DFT results

| formula | space group | functional | result |
|---|---|---|---|
| BeOSe | P213, No. 198 | HSE06 hybrid DFT | unit cell volume (Z = 4) 136.1 Å³; volume per atom 11.35 Å³ |
| TlMo3Te3 | P63/m | r2SCAN+rVV10 | unit cell volume 361.3 Å³; number of atoms in the cell 14; volume per atom 25.81 Å³ |
| N4SiSnZn2 | I-4, No. 82 | DFT-LDA | unit cell volume 182.3 Å³; number of formula units Z 2 |
| CdO3Sn | R3c, No. 161 | r2SCAN meta-GGA | unit cell volume (hexagonal axes) 371.7 Å³; number of atoms in the cell 30 |
| SbSe5Ta | I4mm, No. 107 | DFT (PBEsol) | unit cell volume (Z = 2) 625.1 Å³; volume per atom 44.65 Å³ |
| Pd4S | P-421c, No. 114 | r2SCAN meta-GGA | unit cell volume 150.4 Å³; number of atoms in the cell 10; volume per atom 15.04 Å³ |
| clinoenstatite (MgO3Si) | P21/c, No. 14 | r2SCAN meta-GGA | unit cell volume 415.2 Å³; number of formula units Z 8 |
| MoN2Zr | P-6m2, No. 187 | DFT-LDA | unit cell volume 42.01 Å³; number of formula units Z 1 |
| GeIrP | Pmn21, No. 31 | r2SCAN meta-GGA | unit cell volume 95.46 Å³; number of atoms in the cell 6 |
| ordered MoSnSe0.5S3.5 | Pm, No. 6 | r2SCAN+rVV10 | unit cell volume (12 atoms) 253.0 Å³ |
| BaLiP | P-6m2, No. 187 | DFT (PBE) | unit cell volume (3 atoms) 76.17 Å³; volume per atom 25.39 Å³ |
| C4NbScZr2 | P-1, No. 2 | DFT (PBEsol) | unit cell volume 193.6 Å³; number of atoms in the cell 16 |